First-principles data

Compound & Space group & System & Functional & Density of states within about 0.2 eV of the Fermi level [states/eV per atom] \\
\hline
Ba$_{2}$TiTaO$_{6}$ & No. 225 & - & WC & 0.221 \\
MgCu$_{2}$In & - & (110) thin film, approximately 11 Å thick, with Au on the outermost Cu sites & DFT-r2SCAN & 0.292 \\